DFT results

Al₂BAs₃ (I4̄m2, No. 119) by DFT-LDA => volume of the conventional unit cell 230.3 Å³, number of atoms in the cell 12
CdAlZn₆Ca₈ (Cmmm, No. 65) by GGA-PBEsol => cell volume 775.8 Å³, number of atoms in the cell 32
LaZn2GaGe (Imm2) by DFT-LDA => unit cell volume (Z = 2) 185.8 Å³
Tl₇Ho₉ (I4̄2m, No. 121) by GGA-PBE => unit cell volume (32 atoms) 901.4 Å³
In (I4/mmm) by PET-OMAD-S (machine-learned potential) (remark: doubtful) => unit cell volume (2 atoms) 51.19 Å³, volume per atom 25.59 Å³
Fe₅CrP₆O₂₄ (R3, No. 146) by r²SCAN+U => cell volume (hexagonal axes) 1275 Å³, number of atoms in the cell 108
Ta₂Fe₄O₉ (P3̄c1, No. 165) by GGA-PBE => unit cell volume 337.4 Å³, number of atoms in the cell 30
AlCu (P6/mmm) by HSE => volume of the unit cell (6 atoms) 91.12 Å³